Calculations on As2Ga2Sr (P2/m, No. 10) with HSE06 yield an energy of formation of -0.75 eV/atom. Calculations on AuCNO (Cmcm, No. 63) with LDA yield an energy of formation of 0.32 eV/atom. Calculations on Pb3SeZr5 (P6_3/mcm, No. 193) with r²SCAN yield an energy of formation of -0.68 eV/atom. Calculations on COTa4 (C2/m, No. 12) with GAM (remark: doubtful: it includes the strain energy of another functional's geometry) yield an energy of formation of -0.43 eV/atom. Calculations on NaAg4I5 (I4/mmm) with AM05 (remark: doubtful: it includes the strain energy of another functional's geometry) yield an energy of formation of -0.38 eV/atom. Calculations on B6Fe5 (Cmmm, No. 65) (no spin) with r²SCAN yield an energy of formation of -0.03 eV/atom. Calculations on CaNa2S4Si (P2_12_12, No. 18) with HSE06 yield an energy of formation of -1.40 eV/atom. Calculations on ordered Hf0.5Zr2.5Al (Pbam, No. 55) with r²SCAN yield an energy of formation of -0.30 eV/atom. With r²SCAN, we obtain for Fe2Ge3Sc2 (Cmcm, No. 63) an energy of formation of -0.49 eV/atom. With HSE06+D3, we obtain for Li9NS3 (Pm-3m, No. 221) an energy of formation of -1.27 eV/atom. With r²SCAN, we obtain for BaCa2MgO8Si2 (P-3, No. 147) an energy of formation of -3.27 eV/atom. Calculations on Ho3Li4TbTe8 (R-3m, No. 166) with r²SCAN+rVV10 yield an energy of formation of -1.52 eV/atom. Calculations on Au4CaMg3 (P4/mmm, No. 123) with r²SCAN yield an energy of formation of -0.63 eV/atom. With PET-OMat-S (machine-learned potential), we obtain for Al2CuIr (Cmme, No. 67) an energy of formation of -0.66 eV/atom. Calculations on RbCeZn2Cl8 (R-3) with r²SCAN+U yield an energy of formation of -1.94 eV/atom. Calculations on CuRuSn4 (I4/mcm, No. 140) with r²SCAN yield an energy of formation of -0.04 eV/atom. Calculations on Ba3O9Ru2 (Cmcm, No. 63) with r²SCAN yield an energy of formation of -2.00 eV/atom. Calculations on beta-Mo2NdO8Rb with r²SCAN yield an energy of formation of -2.62 eV/atom. Calculations on AgPtRu6 (P4/mmm, No. 123) with rev-vdW-DF2 (remark: doubtful: it includes the strain energy of another functional's geometry) yield an energy of formation of 0.34 eV/atom. Calculations on Pb2O3 (P21/c) with HSE06 yield an energy of formation of -0.87 eV/atom. Experimentally, it has a formation enthalpy of -491.7 kJ/mol (298 K). Calculations on CaSbSc (P4/nmm, No. 129) with r²SCAN yield an energy of formation of -0.96 eV/atom. Calculations on CrRh2 (Immm) with r²SCAN (remark: not the ground state; doubtful: a missing or small moment may come from starting with too little spin, or none) yield an energy of formation of 0.06 eV/atom. Calculations on CsCrUO6(OH)·H2O (P21/c) with r²SCAN yield an energy of formation of -2.09 eV/atom. Calculations on InZrSe2 (C2/m) with r²SCAN+rVV10 yield an energy of formation of -1.10 eV/atom. Calculations on a randomly mixed alloy of Zr(Zn1−xVx)2 (x = 0.25) (Fd-3m, No. 227) with r²SCAN yield an energy of formation of -0.24 eV/atom. Calculations on Cs2RbMgF6 (Fm-3m) with r²SCAN yield an energy of formation of -2.90 eV/atom. With r²SCAN, we obtain for AgAsPd2 (P4/mmm, No. 123) an energy of formation of -0.17 eV/atom. With LAK, we obtain for Mg6NSi2 (Fm-3m, No. 225) (remark: doubtful: it includes the strain energy of another functional's geometry) an energy of formation of -0.21 eV/atom. With r²SCAN, we obtain for SrInAlTe4 (P4/nbm) an energy of formation of -0.97 eV/atom. Calculations on K3AgNp2Se6 (C2/m) with r²SCAN+rVV10 yield an energy of formation of -1.43 eV/atom. Calculations on Ga4InP3Sb2 (R3m, No. 160) with HSE06 yield an energy of formation of -0.30 eV/atom. With r²SCAN, we obtain for Ta2Pt3 (I4/mmm) an energy of formation of -0.66 eV/atom.